Simulation summary

[r²SCAN+U+rVV10] Sr2VCl6 (P2_1/c): EFG tensor eigenvalue Vzz for Sr = -2.93 ×10²¹ V/m², EFG asymmetry parameter η at the Sr site = 0.41, abs(CQ) for Sr = 21.6 MHz, highest nuclear quadrupole resonance frequency of strontium = 3.55 MHz, EFG tensor eigenvalue Vzz for V = -1.41 ×10²¹ V/m², EFG asymmetry parameter η at the V site = 0.81
[r2SCAN meta-GGA] SmCo4B4 (P42/n): EFG tensor eigenvalue Vzz for Co = 2.01 ×10²¹ V/m², EFG asymmetry parameter η at the Co site = 0.99, abs(CQ) for Co = 20.4 MHz, highest nuclear quadrupole resonance frequency of cobalt = 3.91 MHz, EFG tensor eigenvalue Vzz for B = 1.19 ×10²¹ V/m², EFG asymmetry parameter η at the B site = 0.52
[r2SCAN meta-GGA] LiCe2CuO2Te2 (P-4m2): EFG tensor eigenvalue Vzz for Li = 0.00 ×10²¹ V/m², EFG tensor eigenvalue Vzz for Cu = -0.62 ×10²¹ V/m², EFG asymmetry parameter η at the Cu site = 0.00, abs(CQ) for Cu = 3.28 MHz, highest nuclear quadrupole resonance frequency of copper = 1.64 MHz, EFG tensor eigenvalue Vzz for Te = -11.6 ×10²¹ V/m²
[r2SCAN meta-GGA] FeNi2P (Pnma): EFG tensor eigenvalue Vzz for P = 1.79 ×10²¹ V/m², EFG asymmetry parameter η at the P site = 0.05
[r²SCAN+rVV10] celecoxib form III (C17H14F3N3O2S): EFG tensor eigenvalue Vzz for S = 2.61 ×10²¹ V/m², EFG asymmetry parameter η at the S site = 0.29, abs(CQ) for S = 4.38 MHz, highest nuclear quadrupole resonance frequency of sulfur = 2.22 MHz
[r²SCAN+rVV10] K3TlPa2Te6 (C2/m): EFG tensor eigenvalue Vzz for Tl = 9.53 ×10²¹ V/m², EFG asymmetry parameter η at the Tl site = 0.27
[r2SCAN meta-GGA] ZrTi2Rh2In3 (Amm2): EFG tensor eigenvalue Vzz for Zr = 7.90 ×10²¹ V/m², EFG asymmetry parameter η at the Zr site = 0.28, abs(CQ) for Zr = 33.6 MHz, highest nuclear quadrupole resonance frequency of zirconium = 9.94 MHz, EFG tensor eigenvalue Vzz for Ti = 3.46 ×10²¹ V/m², EFG asymmetry parameter η at the Ti site = 0.35
[r²SCAN+rVV10] CsBaTa6Cl18 (P-31c): EFG tensor eigenvalue Vzz for Cs = 3.55 ×10²¹ V/m², EFG asymmetry parameter η at the Cs site = 0.00, abs(CQ) for Cs = 0.295 MHz, highest nuclear quadrupole resonance frequency of cesium = 0.063 MHz, EFG tensor eigenvalue Vzz for Ba = 1.22 ×10²¹ V/m², EFG asymmetry parameter η at the Ba site = 0.00
[r2SCAN meta-GGA] Zr3AuO (Cmcm): EFG tensor eigenvalue Vzz for O = -0.74 ×10²¹ V/m², abs(CQ) for O = 0.456 MHz, highest nuclear quadrupole resonance frequency of oxygen = 0.136 MHz
[r2SCAN meta-GGA] MgZr4Co5 (P4/mmm): EFG tensor eigenvalue Vzz for Mg = -0.48 ×10²¹ V/m², EFG asymmetry parameter η at the Mg site = 0.00, abs(CQ) for Mg = 2.29 MHz, highest nuclear quadrupole resonance frequency of magnesium = 0.688 MHz
[r2SCAN meta-GGA] ZrCoCuSi2 (I-4m2): EFG tensor eigenvalue Vzz for Si = -1.09 ×10²¹ V/m², EFG asymmetry parameter η at the Si site = 0.75
[r2SCAN meta-GGA] Au4Al3Sn (Pmm2): EFG tensor eigenvalue Vzz for Sn = -6.72 ×10²¹ V/m², EFG asymmetry parameter η at the Sn site = 0.86
[r2SCAN meta-GGA] Sc2Ni3Al9 (C2/c): EFG tensor eigenvalue Vzz for Sc = -0.61 ×10²¹ V/m², EFG asymmetry parameter η at the Sc site = 0.76, abs(CQ) for Sc = 3.24 MHz, highest nuclear quadrupole resonance frequency of scandium = 0.650 MHz
[r2SCAN meta-GGA] Sc3IrGa2 (P4/mmm): EFG tensor eigenvalue Vzz for Ga = 0.39 ×10²¹ V/m², EFG asymmetry parameter η at the Ga site = 0.00, abs(CQ) for Ga = 1.63 MHz, highest nuclear quadrupole resonance frequency of gallium = 0.815 MHz
[r2SCAN meta-GGA] Ba2AgAu6Sn (C2/m): EFG tensor eigenvalue Vzz for Sn = -9.76 ×10²¹ V/m², EFG asymmetry parameter η at the Sn site = 0.26
[r2SCAN meta-GGA] CeMgS3 (P2_1/m): EFG tensor eigenvalue Vzz for Mg = -0.71 ×10²¹ V/m², EFG asymmetry parameter η at the Mg site = 0.23, abs(CQ) for Mg = 3.40 MHz, highest nuclear quadrupole resonance frequency of magnesium = 1.01 MHz